First-principles data

compound, symmetry, theory, cell volume V (112 atoms) [Å³]
BFe3Mo3, Fd-3m, PBE, 1374